First-principles data

Compound	Symmetry	Theory	Reflectance (450 nm) [%]	Reflectance (550 nm) [%]	Reflectance (633 nm) [%]	Reflectance (650 nm) [%]
Na2Pd3Si	R-3m	DFT (r2SCAN)	45	51	48	48
Zr2Al	I4/mcm	DFT (r2SCAN)	51	55	51	50
Y2Pd5Cu5	Pmmm	DFT (r2SCAN)	61	63	64	64
Ca4Ni3Bi8	P-4m2	r²SCAN+rVV10	46	56	67	67
ZrCoNiGa	F-43m	DFT (r2SCAN)	40	52	59	58
Sc4TaN5	Immm	DFT (r2SCAN)	14	21	52	59
Ba4Sn5Ge2	P2/m	DFT (r2SCAN)	44	44	46	46
Ti2Ge	I4/mcm	DFT (r2SCAN)	48	53	54	54
Mg3Ni2IrIn3	P-62m	DFT (r2SCAN)	49	49	56	58
Ca3Cd2Tl	Cmmm	DFT (r2SCAN)	58	55	60	61
tetragonal Mn2B	-	DFT (r2SCAN)	53	57	56	56
Pd6CuGa5	P2/m	DFT (r2SCAN)	35	48	64	67
ScTiCu4GaAl	P4/mmm	DFT (r2SCAN)	41	38	46	47
Zr2CSb	R-3m	DFT (r2SCAN)	38	55	52	52
K3Au5Tl	Imma	DFT (r2SCAN)	51	50	55	55
TiCu4Zn	F-43m	DFT (r2SCAN)	71	59	60	60